First-principles data

Q: What does DFT (r2SCAN) give for Zr2Rh4Ga3 in C2/m (remark: elastically unstable)?
A: The volumetric mass density is 9.52 g cm⁻³.

Q: What does hybrid DFT (HSE06) give for Al at the Zn position in ordered Mg0.75Cd0.125Zn0.125O in P4/mmm (remark: further charges may be stable)?
A: The (+/0) CTL above the VBM is 2.94 eV and the (+/0) CTL below the CBM is 0.02 eV.

Q: What does hybrid DFT (HSE06) give for Ti at the Hf position adjacent to Si at the Hf position in HfO2 (hafnium oxide) in Pca21?
A: The (2-/3-) CTL above the VBM is 5.22 eV and the (2-/3-) CTL below the CBM is 0.87 eV.

Task: estimate the r²SCAN shifted to the HSE06 gap result for Ba5Au2O8 in I4/mmm.
Answer: long-wavelength refractive index 2.11, electronic contribution to the dielectric constant 4.46, real part of the complex refractive index at 589 nm 2.18, birefringence Δn at long wavelengths 0.210, birefringence at 589 nm 0.249 and Abbe number 23

Measurements on SiC (phase not stated) find a mean surface energy of 2.8 J/m² (ceramic).
Task: estimate the DFT (r2SCAN) result for a 24R-SiC(10-11) slab (remark: may be polar).
Answer: surface formation energy 3.60 J/m²

Q: What does r²SCAN+rVV10 give for B6N6H10 in C2/c?
A: The energy above the hull (EAH) is 123 meV per atom, the E_coh is 4.74 eV per atom and the volumetric mass density is 1.32 g cm⁻³.

Q: What does r²SCAN+U give for Li2PbNiO4 (lithium lead nickel oxide) in Imma?
A: The Pb 6s electron count per atom (filled states) is 0.9, the occupied Pb 6s band center relative to the valence band maximum is -7.59 eV, the Pb 6p electron count per atom (filled states) is 0.9, the occupied Pb 6p band center relative to the valence band maximum is -4.23 eV, the Ni 3d electron count per atom (filled states) is 8.2 and the occupied Ni 3d band center relative to the valence band maximum is -2.70 eV.

Q: What does r²SCAN+U give for CrPaP2O8 in C2/m?
A: The energy above the hull (EAH) is 83 meV per atom, the volumetric mass density is 5.30 g cm⁻³ and the formation energy E_f calculated with spin–orbit coupling (SOC) is -2.758 eV per atom.

Q: What does DFT (r2SCAN) give for Ba2NiC2 in P-3m1?
A: The first-neighbor distance r(C–C) is 1.31 Å, the Ni–C nearest-neighbor distance is 1.81 Å and the Ba–C nearest-neighbor distance is 3.01 Å.

Q: What does r²SCAN+rVV10 give for Pb9O4Br10 in P4/n?
A: The Pb 6s electron count per atom (filled states) is 1.9, the occupied Pb 6s band center relative to the valence band maximum is -5.89 eV, the Pb 6p electron count per atom (filled states) is 1.1, the occupied Pb 6p band center relative to the valence band maximum is -2.29 eV, the O 2p electron count per atom (filled states) is 4.9 and the occupied O 2p band center relative to the valence band maximum is -2.04 eV.

Q: What does DFT (r2SCAN) give for Na3Y2NpS6 (sodium yttrium neptunium sulfide) in C2/m?
A: The size of the spin moment per neptunium atom with spin-orbit interaction included is 3.47 μ_B.

Task: estimate the DFT (r2SCAN) result for AlVO4 (aluminum vanadium oxide) in C2/m.
Answer: average Bader volume of Al 3.1 Å3, average Bader volume of V 6.6 Å3 and average Bader volume of O 13.4 Å3

Q: What does r²SCAN+U give for Ni2FeSnO6 (nickel iron tin oxide) in R3?
A: The G is 73.2 GPa, the Young modulus is 195 GPa, the Poisson's ratio is 0.33, the volumetric mass density is 6.23 g cm⁻³, the bulk modulus under hydrostatic loading is 194 GPa and the universal anisotropy factor A_U is 0.03.

Task: estimate the DFT (r2SCAN) result for Ti6RhTe2 in P-62m (remark: metallic, and in good metals electrons carry most of the heat).
Answer: electronic contribution to the thermal conductivity at 300 K (Wiedemann–Franz law) 8.9 W m⁻¹ K⁻¹, bulk-to-shear modulus ratio 2.20, compressional wave velocity 5.63 km/s, transverse sound velocity 2.99 km/s, Debye sound velocity v_D 3.35 km/s, T_D 381 K and minimum lattice thermal conductivity 0.95 W m⁻¹ K⁻¹

Q: What does r²SCAN shifted to the HSE06 gap give for ordered Rb1.5Na0.5SeO3 in P-3m1?
A: The refractive index for 589 nm light polarised normal to the c axis is 1.71 and the refractive index n in the crystallographic c direction at λ = 589 nm is 1.61.

Q: What does r²SCAN+rVV10 give for NaLiPuCl5 (sodium lithium plutonium chloride) in C2/c?
A: The m*_DOS (electrons) is 9.9 m_e, the electron effective density of states (Nc) at 300 K is 7.8e+20 cm⁻³, the energy of the next same-spin conduction band above the lowest conduction band is 0.00 eV, the ΔE from CBM to opposite-spin CBM is 1.60 eV, the valence-band density-of-states effective mass is 28 m_e and the effective valence band density of states (300 K) is 3.7e+21 cm⁻³.